Simulation summary

At the r²SCAN level, monoclinic Ba-Ru-Ga compound BaRuGa₃ (Cm, No. 8) shows a (ρλ)_max (worst transport axis) of 268 ×10⁻¹⁶ Ω m².
At the r²SCAN level, V2RhAl2 (I4/mmm) shows a (ρλ)_max (worst transport axis) of 28.8 ×10⁻¹⁶ Ω m².